Calculations on Ba₃Ni₂NpO₉ in P3̄m1 with HSE06 yield a calculated bandgap E_g for a single spin orientation of 3.85 eV.